Simulation summary

a PtAsP(100) slab [P2$_1$3] (AsP termination above Pt) was studied in DFT (r2SCAN), where its out-of-plane displacement of outer phosphorus atoms (positive away from the slab centre) equals -0.14 angstrom and its out-of-plane displacement of outer arsenic atoms (positive away from the slab centre) equals -0.01 angstrom.
Within hybrid DFT (HSE06), TiS [P-6m2] (shear strain of +2.25% between the [1-100] and [0001] directions) is found to have a N(E) within ~0.2 eV of E$_F$ of 0.102 states/eV per atom, an energy difference ΔE with respect to the unstrained lattice of 3.627 meV atom⁻¹ and a shear stress of 3.564 GPa.
ScAu$_5$ [P4/mmm] (fixed YAu$_5$ cell) was studied in r²SCAN-L, where its calculated bandgap equals 0.00 eV.
Within r²SCAN+U+rVV10, RbPb$_2$VCl$_8$ [P2/m] is found to have an E above hull of 105 meV atom⁻¹, a density ρ of 3.92 g/cc and a ΔE$_f$ with SOC of -1.439 eV atom⁻¹.
Within r²SCAN+rVV10, C$_{12}$H$_{12}$N$_2$O$_2$S [P-1] is found to have an energy separation between the two highest valence bands of 0.10 eV.
Cu$_2$IrGa [F-43m] was studied in DFT (r2SCAN), where its CIELAB lightness L* equals 81, its a* equals -1, its b* equals 8 and its metric chroma C*$_{ab}$ equals 8.
RuNiCuAl$_2$ [I4mm] (-1.2% axial strain in the [110] direction) was studied in SevenNet-l3i5 (machine-learned potential), where its atomic volume equals 12.6 Å³ per atom.
BaAuGe [P2$_1$3] was studied in DFT (r2SCAN) (remark: metallic, and in good metals electrons carry most of the heat), where its bulk/shear modulus ratio equals 2.79, its v$_l$ equals 3.21 km/s, its shear sound velocity equals 1.58 km/s, its average sound velocity equals 1.78 km/s, its Debye temperature T$_D$ equals 175 K and its minimal lattice thermal conductivity (k$_{min}$) equals 0.39 W/m-K.
Within r²SCAN+rVV10, Y$_3$SbAs$_2$ [Immm] is found to have a C44 of 36.7 GPa, a C55 of 79.6 GPa and a C66 of 38.0 GPa.
Y$_3$Te$_2$S [C2/m] was studied in r²SCAN+rVV10, where its centre of gravity of the occupied S 3p states with respect to the Fermi energy equals -5.64 eV.
Within r²SCAN+U, Bi$_{12}$FeO$_{20}$ [I222] is found to have a vibrational free energy at 50 K of 48 meV atom⁻¹, a vibrational free energy at 100 K of 44 meV atom⁻¹, a vibrational free energy at 200 K of 27 meV atom⁻¹, a vibrational free energy at 298 K of 2 meV atom⁻¹, a vibrational free energy at 600 K of -116 meV atom⁻¹ and a vibrational free energy at 1000 K of -330 meV atom⁻¹.
FrCaH$_3$ [Pm-3m] (evaluated at temperature T = 300 K) was studied in DFT (r2SCAN), where its median mean free path (MFP) of heat-conducting phonons equals 18 nm, its median v$_g$ of heat-carrying phonons equals 2.1 km/s and its median phonon lifetime (heat-carrying modes) equals 21 ps.